First-principles data

Cs₂Hg₂SnCl₄ (No. 139); r²SCAN+rVV10; hyperbolic bandwidth: 2.01 eV; interband ε_2 averaged over 800–2500 nm: 1.0
Ru₅Rh₃ (No. 25); r²SCAN; hyperbolic bandwidth: 0.00 eV; interband ε_2 averaged over 800–2500 nm: 79
Ba₃Au₄In₄ (No. 71); r²SCAN; hyperbolic bandwidth: 0.00 eV; interband ε_2 averaged over 800–2500 nm: 36
YPd₂Sn₂ (No. 129); r²SCAN; hyperbolic bandwidth: 0.00 eV; interband ε_2 averaged over 800–2500 nm: 23
Zr2RuAu (P4/mmm); r²SCAN; hyperbolic bandwidth: 0.00 eV; interband ε_2 averaged over 800–2500 nm: 36
Mg₆AuZn (No. 139); r²SCAN; hyperbolic bandwidth: 0.00 eV; interband ε_2 averaged over 800–2500 nm: 53
AgAu₂Al₂ (No. 2); r²SCAN; hyperbolic bandwidth: 0.00 eV; interband ε_2 averaged over 800–2500 nm: 42
ordered Ba₀.₅Ca₀.₅Al₂ (No. 164); r²SCAN; hyperbolic bandwidth: 0.00 eV; interband ε_2 averaged over 800–2500 nm: 46
ReOF₃ (No. 136); r²SCAN+rVV10; hyperbolic bandwidth: 1.05 eV; interband ε_2 averaged over 800–2500 nm: 2.5
YPd₄Ga₈ (No. 139); r²SCAN; hyperbolic bandwidth: 0.00 eV; interband ε_2 averaged over 800–2500 nm: 39
IrTe₂S₆ (No. 12); r²SCAN+rVV10; hyperbolic bandwidth: 0.08 eV; interband ε_2 averaged over 800–2500 nm: 7.3
ordered ZnGa₀.₅Al₁.₅ (No. 194); r²SCAN; hyperbolic bandwidth: 0.00 eV; interband ε_2 averaged over 800–2500 nm: 141
Ba2Pt3AgIn4 (P-4m2); r²SCAN; hyperbolic bandwidth: 0.00 eV; interband ε_2 averaged over 800–2500 nm: 35
SrPt₂ZnIn (No. 119); r²SCAN; hyperbolic bandwidth: 0.00 eV; interband ε_2 averaged over 800–2500 nm: 25
BaCu8Zn4 (I4/mmm); r²SCAN; hyperbolic bandwidth: 0.00 eV; interband ε_2 averaged over 800–2500 nm: 41
Rh₁₄CuZn (No. 123); r²SCAN; hyperbolic bandwidth: 0.00 eV; interband ε_2 averaged over 800–2500 nm: 112
ordered Ta₀.₅Nb₀.₅ (No. 11); r²SCAN; hyperbolic bandwidth: 0.00 eV; interband ε_2 averaged over 800–2500 nm: 20
Ca2PdCu3As4 (P-4m2); r²SCAN; hyperbolic bandwidth: 0.08 eV; interband ε_2 averaged over 800–2500 nm: 32
TaW₄Mo₅ (No. 123); r²SCAN; hyperbolic bandwidth: 0.00 eV; interband ε_2 averaged over 800–2500 nm: 33
Pt₇Ga₂Sn (No. 139); r²SCAN; hyperbolic bandwidth: 0.00 eV; interband ε_2 averaged over 800–2500 nm: 50
SrYNiO₄ (No. 107); r²SCAN+U; hyperbolic bandwidth: 0.22 eV; interband ε_2 averaged over 800–2500 nm: 4.2
La₂Ag₄Zn₅ (No. 69); r²SCAN; hyperbolic bandwidth: 0.00 eV; interband ε_2 averaged over 800–2500 nm: 40
Mg₇Zn₅ (No. 12); r²SCAN; hyperbolic bandwidth: 0.00 eV; interband ε_2 averaged over 800–2500 nm: 68
Na2PdPb (C2/m); r²SCAN; hyperbolic bandwidth: 0.00 eV; interband ε_2 averaged over 800–2500 nm: 25
Mg₂Zn₃Ga₃ (No. 47); r²SCAN; hyperbolic bandwidth: 0.00 eV; interband ε_2 averaged over 800–2500 nm: 46
Ca₂Rh₄SbAs₃ (No. 115); r²SCAN; hyperbolic bandwidth: 0.00 eV; interband ε_2 averaged over 800–2500 nm: 36
ScMgMo (No. 129); r²SCAN; hyperbolic bandwidth: 0.00 eV; interband ε_2 averaged over 800–2500 nm: 48
Ca₂Ir₅Ga₄ (No. 69); r²SCAN; hyperbolic bandwidth: 0.00 eV; interband ε_2 averaged over 800–2500 nm: 46
TaNb₃In (No. 12); r²SCAN; hyperbolic bandwidth: 0.00 eV; interband ε_2 averaged over 800–2500 nm: 53
PtAu₂Sn₃ (No. 167); r²SCAN; hyperbolic bandwidth: 0.00 eV; interband ε_2 averaged over 800–2500 nm: 43
Y₂Pt₂Ga₃ (No. 12); r²SCAN; hyperbolic bandwidth: 0.00 eV; interband ε_2 averaged over 800–2500 nm: 35
ScNi₂B₂ (No. 139); r²SCAN; hyperbolic bandwidth: 0.00 eV; interband ε_2 averaged over 800–2500 nm: 50